Ca1 Cu2 In3 in #63 was studied in DFT-r2SCAN, where its shear modulus equals 24.4 GPa, its Young's modulus equals 64.2 GPa, its Poisson ratio equals 0.31, its density equals 6.64 g/cm³, its hydrostatic bulk modulus equals 50.8 GPa and its universal anisotropy index equals 1.8.
Within PET-OMat-S (machine-learned potential), In1 Mg5 Pd1 in #123 is found to have a lowest optical phonon at the zone centre (negative if imaginary) of 87.98 cm⁻¹.
Within DFT-r2SCAN, Cu3VTe3Se in R3m is found to have a static dielectric constant of 10.2.
Within HSE06 + spin-orbit coupling, free holes in B-type Y2O3 is found to have a highest power factor over relaxation time (300 K) of 19 ×10¹⁰ W/(m K² s), a highest power factor over relaxation time (600 K) of 30 ×10¹⁰ W/(m K² s) and a highest power factor over relaxation time (900 K) of 32 ×10¹⁰ W/(m K² s).
Within DFT-r2SCAN, Co1 N2 Re1 in #194 is found to have a net magnetic moment of 0.00 μB/atom.
Within r2SCAN+rVV10, BaLa2In2Se7 in Pbam is found to have an elastic constant (C44) of 30.4 GPa, an elastic constant (C55) of 32.7 GPa and an elastic constant (C66) of 22.7 GPa.
Within DFT-r2SCAN, Ba1 In2 La1 Sn2 in #164 is found to have a plasma frequency of 3.23 eV, a rms Fermi velocity of 5.97 ×10⁵ m/s, a resistivity times mean free path of 29.1 ×10⁻¹⁶ Ω m², a lowest plasma frequency of 3.09 eV, a highest plasma frequency of 3.49 eV and a resistivity times mean free path along best axis of 26.0 ×10⁻¹⁶ Ω m².
Within DFT-r2SCAN, Co2 Ga1 V1 in #123 (remark: without LO-TO splitting) is found to have a highest zone-center phonon frequency of 285 cm-1.
Mg1 Pd2 Sc1 Y1 in #119 was studied in DFT-PBEsol (remark: without LO-TO splitting), where its highest zone-center phonon frequency equals 331 cm-1.
Within DFT-r2SCAN, Sn_In in Au1 Cu1 In1 in #107 (11.1% Sn) is found to have a density of states within about 0.4 eV of the Fermi level of 0.295 states/eV per atom.
Within DFT-r2SCAN, EuNiN in P42/mmc is found to have a magnetisation of 1.50 T and a spin polarisation at Fermi level of 91 %.
Within DFT-r2SCAN, Ga6 Ni4 Sr1 in #187 is found to have a bulk modulus of 113 GPa.
Within DFT-r2SCAN, Ag3 Ba4 Ga1 in #25 is found to have an electrons per atom (filled shells, Ga 4p) of 3.0 and a band centre from the Fermi level (filled shells, Ga 4p) of -1.14 eV.
Ag1 In1 Sn3 in #12 was studied in DFT-r2SCAN, where its reflectance (450 nm) equals 80 %, its reflectance (550 nm) equals 78 %, its reflectance (633 nm) equals 78 % and its reflectance (650 nm) equals 78 %.
Se2 Y4 Zn1 in #12 was studied in r2SCAN+rVV10, where its formation energy equals -1.21 eV/atom.
Cr1 O6 Ru1 Sr2 in #148 was studied in DFT-r2SCAN, where its density equals 6.02 g/cm³, its energy above competing phases equals -48 meV/atom and its cohesive energy equals 5.47 eV/atom.